First-principles data

According to HSE06, Fe3GaAl2 (No. 123) (remark: doubtful: it relaxed to a cell whose proportions differ from the given one's by over 8%) has a unit-cell volume (6 atoms) of 81.83 Å³ and a volume per atom of 13.64 Å³. At the r2SCAN level, BaLaO2 (No. 164) shows a cell volume V of 1780 Å³, a number of atoms in the cell of 80 and a volume per atom of 22.25 Å³. At the Stillinger-Weber (force field) level, Hg6STe5 (No. 115) shows a unit cell volume of 385.3 Å³ and a number of atoms in the cell of 12. At the WC level, Cs2YAgF6 (No. 225) shows a volume of the conventional unit cell (40 atoms) of 770.8 Å³. At the HSE06 level, Y2ZnIn (No. 123) shows a volume of the unit cell of 98.65 Å³ and a number of atoms in the cell of 4. According to PET-OMAD-S (machine-learned potential), CsW2S6 (No. 227) has a cell volume of 1925 Å³, a number of formula units Z of 8 and a volume per atom of 26.73 Å³. According to HSE06, LaPdSn2Si (No. 107) has a volume of the conventional unit cell (Z = 2) of 228.0 Å³. At the r2SCAN level, Ta2V3Cu (No. 166) shows a unit cell volume (hexagonal axes, Z = 3) of 261.9 Å³. According to r2SCAN, CaLaIrPt (Amm2) has a conventional cell volume of 187.9 Å³ and a number of atoms in the cell of 8. According to PBEsol, Hf3Zr2C4N (No. 8) has a volume of the conventional unit cell (20 atoms) of 245.2 Å³. According to r2SCAN, NaPtGe (No. 198) has a cell volume V (Z = 4) of 279.4 Å³ and a volume per atom of 23.28 Å³. At the r²SCAN+U level, ZrV2O6 (No. 61) shows a unit cell volume (72 atoms) of 757.4 Å³. At the r2SCAN level, KIn4 (No. 139) shows a volume of the unit cell (Z = 2) of 299.5 Å³ and a volume per atom of 29.95 Å³. According to r2SCAN, Fe5Ga2Al (No. 139) has a unit cell volume (Z = 2) of 201.3 Å³. At the PET-MAD-S 1.6 (machine-learned potential) level, Mg2Cd2ZnS5 (No. 44) shows a cell volume of 460.6 Å³ and a number of formula units Z of 2. According to r2SCAN, NaAsTe2 (C2/c) has a unit cell volume of 506.2 Å³ and a number of atoms in the cell of 16. At the rev-vdW-DF2 level, CrCo3Tl2Se4 (No. 115) (remark: doubtful) shows a volume of the conventional unit cell (10 atoms) of 202.3 Å³. According to PBEsol, Ag2CuAl2 (C2/m) has a conventional cell volume (10 atoms) of 149.0 Å³. According to PET-OMat-S (machine-learned potential), CuAgBr2 (No. 160) has a unit cell volume (hexagonal axes) of 321.3 Å³ and a number of atoms in the cell of 12. According to Stillinger-Weber (force field), Cd4Zn2Se5Te (Cm) has a cell volume of 647.1 Å³ and a number of atoms in the cell of 24. At the PBEsol level, MoRu (No. 187) shows a unit cell volume of 28.62 Å³ and a number of atoms in the cell of 2. According to r2SCAN, BaTa4O11 (No. 182) has a unit cell volume (Z = 2) of 430.7 Å³. At the PBEsol level, Co4Pd3Mn2 (No. 12) shows a volume of the conventional unit cell (Z = 2) of 226.2 Å³. At the r2SCAN level, Sc3Co6In2Ga (No. 12) shows a unit-cell volume of 337.3 Å³ and a number of formula units Z of 2. According to r²SCAN+rVV10, BaI4 (No. 8) has a unit cell volume (Z = 2) of 449.2 Å³ and a volume per atom of 44.92 Å³. According to PBE, AgBaF4 (No. 140) has a volume of the unit cell of 442.3 Å³ and a number of formula units Z of 4. According to r2SCAN, Pb3P4 (P-43m) has a unit cell volume (7 atoms) of 193.3 Å³. At the r2SCAN level, ScB4N5 (R3m) shows a unit-cell volume (hexagonal axes) of 217.2 Å³ and a number of formula units Z of 3. At the PBEsol level, TiMo2N3 (P-6m2) shows a conventional cell volume (Z = 2) of 116.3 Å³. According to r2SCAN, NaScV2O7 (No. 5) has a conventional cell volume of 298.1 Å³ and a number of atoms in the cell of 22. At the PBEsol level, AgAlTeSe (I212121) shows a volume of the conventional unit cell of 429.7 Å³ and a number of atoms in the cell of 16. At the PET-MAD-S 1.6 (machine-learned potential) level, B3AlN4 (No. 156) shows a cell volume V of 56.14 Å³ and a number of atoms in the cell of 8.